Q: What does HSE06 give for hexagonal NaLiO<sub>2</sub> (space group P-6m2, #187)?
A: The cell volume V is 44.21 Å³ and the number of formula units Z is 1.

Q: What does rev-vdW-DF2 give for Ti3Fe2Ru4Si3 (space group Imm2)?
A: The unit-cell volume is 305.7 Å³ and the number of atoms in the cell is 24.

Task: estimate the AM05 result for tetragonal Cu<sub>2</sub>ZnI<sub>4</sub> (space group P-42m, #111).
Answer: unit-cell volume (7 atoms) 221.7 Å³ and volume per atom 31.66 Å³

Task: estimate the r2SCAN+rVV10 result for monoclinic BiSb<sub>3</sub>S<sub>6</sub> (space group P2<sub>1</sub>/m, #11).
Answer: volume of the conventional unit cell 495.2 Å³, number of atoms in the cell 20 and volume per atom 24.76 Å³

Q: What does PBE give for Fe13Mn3 (space group P4/mmm)?
A: The volume of the conventional unit cell (Z = 1) is 180.0 Å³.

Task: estimate the r2SCAN result for monoclinic V<sub>15</sub>CuC<sub>8</sub> (space group Cm, #8).
Answer: conventional cell volume 516.0 Å³ and number of atoms in the cell 48

Task: estimate the r2SCAN result for rhombohedral Y<sub>3</sub>Fe<sub>7</sub>Os<sub>2</sub> (space group R-3m, #166).
Answer: unit cell volume (hexagonal axes, 36 atoms) 585.4 Å³

Q: What does r2SCAN give for tetragonal RbCdCl<sub>2</sub>Br (space group P4/mmm, #123)?
A: The unit-cell volume is 150.1 Å³ and the number of formula units Z is 1.

Q: What does MACE-MPA-0 (machine-learned potential) give for rhombohedral InAl<sub>6</sub>P<sub>2</sub>Sb<sub>5</sub> (space group R3m, #160)?
A: The cell volume (hexagonal axes) is 1163 Å³ and the number of formula units Z is 3.

Task: estimate the LDA result for Ga4AlP2As3 (space group R3m).
Answer: volume of the unit cell (hexagonal axes) 635.5 Å³ and number of atoms in the cell 30

Task: estimate the PBE result for cubic Ba<sub>2</sub>ZnTeO<sub>6</sub> (space group Fm-3m, #225).
Answer: volume of the conventional unit cell 558.3 Å³ and number of formula units Z 4

Q: What does PBEsol give for monoclinic Cd<sub>3</sub>Be<sub>2</sub>STe<sub>4</sub> (space group Cm, #8)?
A: The unit-cell volume (20 atoms) is 535.6 Å³.